Simulation summary

KLa<sub>3</sub>PdPtTe<sub>3</sub> (P-3m1) was studied in r2SCAN+rVV10, where its unit cell volume (Z = 2) equals 575.6 Å³. IrSn<sub>2</sub> (C2/m) was studied in DFT (PBEsol), where its conventional cell volume equals 244.9 Å³ and its number of atoms in the cell equals 12. Within hybrid DFT (HSE06), Rh<sub>2</sub>GaAs (Pmc2<sub>1</sub>) is found to have a volume of the conventional unit cell (8 atoms) of 120.9 Å³. Within HSE06+D3, In6TeSe2S3 (P3m1) is found to have a conventional cell volume (Z = 1) of 354.3 Å³. silver fluorosulfate (C2/m) was studied in SevenNet-l3i5+D3(BJ) (machine-learned potential), where its unit cell volume (24 atoms) equals 350.4 Å³. NiAuSn<sub>8</sub>Sb<sub>10</sub> (Cmmm) was studied in DFT (r2SCAN), where its volume of the unit cell (Z = 2) equals 1093 Å³. Within DFT (r2SCAN), W<sub>3</sub>O<sub>6</sub>(BO<sub>3</sub>)<sub>2</sub> (P2) is found to have a unit cell volume of 249.1 Å³ and a number of formula units Z of 1. Within DFT (LDA), HfMoN (P3m1) is found to have a unit cell volume (3 atoms) of 39.55 Å³. Within DFT (r2SCAN), TiCuB (Cmcm) is found to have a conventional cell volume of 129.5 Å³ and a number of formula units Z of 4. HfTiZnN (P6<sub>3</sub>mc) was studied in DFT (r2SCAN), where its unit cell volume (8 atoms) equals 114.5 Å³. Within DFT (r2SCAN), CsLa<sub>3</sub>O<sub>5</sub> (R3m) is found to have a unit-cell volume (hexagonal axes, Z = 3) of 550.5 Å³. HfZrGe2O8 (I-4) was studied in DFT (PBE), where its volume of the conventional unit cell equals 255.6 Å³ and its number of atoms in the cell equals 24. Rh<sub>2</sub>Co (C2/m) was studied in MACE-MPA-0 (machine-learned potential), where its unit-cell volume equals 159.0 Å³ and its number of atoms in the cell equals 12. Within hybrid DFT (HSE06), Y2U2S3 (R-3m) is found to have a cell volume (hexagonal axes, 21 atoms) of 413.9 Å³. WC-type molybdenum phosphide was studied in PET-MAD-S 1.6 (machine-learned potential), where its unit cell volume equals 28.84 Å³, its number of formula units Z equals 1 and its volume per atom equals 14.42 Å³. Nd4Zr3TiO14 (R-3m) was studied in DFT (r2SCAN), where its unit cell volume (hexagonal axes) equals 897.6 Å³ and its number of atoms in the cell equals 66.